DFT results

crystal  space group  theory  saturation magnetization [T]
cubic K6MnF8  Fm-3m  r²SCAN+U  0.20